Simulation summary

Task: estimate the r2SCAN result for K2NiF4-type Ca$_2$GeO$_4$ (space group I4/mmm, tetragonal).
Answer: percent change of axes for 1 percent of volume (a) 0.38 and percent change of axes for 1 percent of volume (c) 0.25

Q: What does r2SCAN+rVV10 give for Eu6In2NH (space group Fm-3m)?
A: The states at the Fermi level is 1.16 per eV per atom.

Task: estimate the r2SCAN+rVV10 result for Li$_3$Pd$_4$Sb (space group Im$\bar{3}$m, cubic).
Answer: shear modulus 25 GPa and Young's modulus 70 GPa

Task: estimate the r2SCAN+rVV10 result for Li$_3$Zr$_2$TiRh$_3$Sn$_2$Ge (space group Imm2, orthorhombic).
Answer: bulk modulus 142 GPa

Q: What does r2SCAN give for Li$_3$Al$_2$RhO$_6$ (space group C2/m, monoclinic)?
A: The electron effective mass is 3.40 electron masses.

Q: What does PBEsol give for VRuGe (space group P$\bar{6}$m2, hexagonal) (on the lattice of NbRuGe)?
A: The lowest optical phonon at the zone centre (negative if imaginary) is 86.68 cm⁻¹.

Q: What does MS2 give for LuNiSi$_3$ (space group Cmmm, orthorhombic)?
A: The lattice constant a is 3.863 Å, the lattice constant b is 20.706 Å and the lattice constant c is 3.865 Å.

Q: What does r2SCAN+rVV10 give for MnZrTe3 (space group P21/m)?
A: The rms displacement at 298 K (Mn, a) is 0.113 Å, the rms displacement at 298 K (Mn, b) is 0.115 Å, the rms displacement at 298 K (Mn, c) is 0.124 Å, the rms displacement at 298 K (Zr, a) is 0.090 Å, the rms displacement at 298 K (Zr, b) is 0.079 Å and the rms displacement at 298 K (Zr, c) is 0.080 Å.

Task: estimate the r2SCAN result for SrSc$_4$In$_5$ (space group P4/mmm, tetragonal).
Answer: mean Bader charge (Sr) 1.23 e, mean Bader charge (Sc) 1.34 e and mean Bader charge (In) -1.31 e

Task: estimate the PET-OMat-S (machine-learned potential) result for Rb$_4$PtAs$_2$ (space group R$\bar{3}$m, rhombohedral).
Answer: shear modulus (Hill average) 6.08 GPa, Young's modulus (Hill average) 15.90 GPa, elastic constant C11 23.50 GPa, elastic constant C12 10.46 GPa, elastic constant C13 7.43 GPa and elastic constant C33 26.88 GPa

Task: estimate the r2SCAN result for BaPtTeS6 (space group P312).
Answer: volume 26.5 Å³ per atom

Task: estimate the r2SCAN result for V$_\text{La}^{0}$ in LaCrSe$_3$ (space group Pnma, orthorhombic) (La-rich).
Answer: unrelaxed formation energy 6.40 eV

Q: What does HSE06 give for Rb$_5$KBr$_6$ (space group C2/m, monoclinic)?
A: The calculated least direct gap is 5.54 eV, the calculated band gap with spin-orbit coupling is 5.37 eV and the calculated least direct gap with spin-orbit coupling is 5.37 eV.

Task: estimate the HSE06 result for Am$_3$N$_2$ (space group P$\bar{3}$m1, trigonal).
Answer: calculated band gap 0.00 eV

Task: estimate the r2SCAN result for Zr36Ni11N12I (space group Pmm2).
Answer: shear modulus 81 GPa and Young's modulus 209 GPa

Task: estimate the r2SCAN result for Y$_3$PdGa$_3$Ge$_2$ (space group P$\bar{6}$2m, hexagonal).
Answer: resistivity times mean free path along worst axis 23.1 ×10⁻¹⁶ Ω m²

Task: estimate the r2SCAN result for Bi$_6$TaO$_{12}$ (space group R$\bar{3}$, rhombohedral).
Answer: volume 15.3 Å³ per atom

Q: What does HSE06 give for the (20$\bar{1}$) face of matsubaraite (Sr$_4$Ti$_5$Si$_4$O$_{22}$) (space group C2/m, monoclinic) (terminated by half a layer of Ti, with 2 O beneath, from the bulk band edges)?
A: The surface ionization energy is 7.83 eV.

Q: What does r2SCAN give for UPTe (space group I4/mmm, tetragonal)?
A: The electrons per atom (filled shells, U 6d) is 2.7, the electrons per atom (filled shells, U 5f) is 3.0, the band centre from the Fermi level (filled shells, U 5f) is -0.86 eV, the electrons per atom (filled shells, P 3p) is 3.2, the band centre from the Fermi level (filled shells, P 3p) is -3.13 eV and the electrons per atom (filled shells, Te 5s) is 1.6.

Q: What does r2SCAN give for Nb2Co3Ge (space group P63/mmc)?
A: The mean spins with what they induce (Co) is 2.12 μB.

Task: estimate the PBEsol+DMFT at 600 K with a fixed double counting, paramagnetic result for Ta$_9$W$_3$Fe$_{14}$ (space group R3m, rhombohedral) (double counting: fixed, bands: pbesol, kelvin: 600).
Answer: paramagnet's gap by DMFT 0.0 eV, mass enhancement by DMFT 1.83, electronic heat capacity coefficient γ by DMFT, per formula unit 202.7 mJ/(mol K²), paramagnet's largest lasting local moment along one axis by DMFT 0.84 μB and largest instantaneous local moment along one axis by DMFT 1.98 μB

Task: estimate the HSE06 + spin-orbit coupling result for conduction-band electrons in BaY$_2$PdO$_5$ (space group P4/mbm, tetragonal).
Answer: Seebeck coefficient at 900 K (doping 1e+18 per cm³) -817 μV/K, Seebeck coefficient at 900 K (doping 1e+19 per cm³) -618 μV/K, Seebeck coefficient at 900 K (doping 1e+20 per cm³) -420 μV/K and Seebeck coefficient at 900 K (doping 1e+21 per cm³) -219 μV/K

Task: estimate the r2SCAN+U result for CuZn2WO6 (space group P1).
Answer: mean spins with what they induce (Cu) 1 μB

Q: What does r2SCAN+rVV10 with HSE06 band edges give for S on Cl's site in C10Cl8 (space group P21/c) (site 4e at 0.47 0.5 0.16, in equilibrium with the phases into which the crystal would decompose)?
A: The formation energy with Fermi level at valence band top (charge +1) is 2.13 eV, the formation energy with Fermi level at valence band top (charge 0) is 1.41 eV and the formation energy with Fermi level at valence band top (charge -1) is 3.12 eV.

Task: estimate the r2SCAN result for VNi$_9$Ga$_2$ (space group P4/mmm, tetragonal).
Answer: Curie temperature 51 K, mean field temperature 71 K and Curie Weiss temperature 55 K

Q: What does r2SCAN give for SrCaGa (space group Pnma)?
A: The absorption of a small sphere in water (400 to 700 nm) is 45 μm²/μm³ and the absorption of a small sphere in water (700 to 1350 nm) is 6.6 μm²/μm³.

Task: estimate the r2SCAN result for SrCaAg$_2$ (space group Pmma, orthorhombic).
Answer: width of hyperbolic range 0.00 eV and mean interband ε2 from 800 to 2500 nm 26

Task: estimate the r2SCAN result for GaSbNAs (space group Pmn21).
Answer: electron effective mass 0.30 electron masses

Task: estimate the GW (G0W0@r2SCAN) result for Ag$_4$Bi$_2$O$_5$ (space group Pnna, orthorhombic).
Answer: calculated least direct gap 2.87 eV, quasiparticle weight at valence top 0.74, quasiparticle weight at conduction bottom 0.78, calculated band gap with spin-orbit coupling 2.70 eV and calculated least direct gap with spin-orbit coupling 2.73 eV

Q: What does r2SCAN give for a crystalline MoW gate on ZrO$_2$, with 2 interfacial O atoms per nm² (remark: a learned potential made the glass)?
A: The work function of the parted electrode is 4.854 eV and the unrelaxed work of separation is 3.761 J/m².

Q: What does r2SCAN+U give for MnZr$_4$(PO$_4$)$_6$ (space group R$\bar{3}$, rhombohedral) (at 300 K)?
A: The frequency below which heat is carried in 100 nm grains (50%) is 63 cm-1 and the frequency below which heat is carried in 100 nm grains (90%) is 258 cm-1.

Q: What does r2SCAN+rVV10 give for PbO on BiOI?
A: The binding energy is 10.0 meV/Å², the spacing is 3.84 Å and the interface dipole is -0.0403 eV.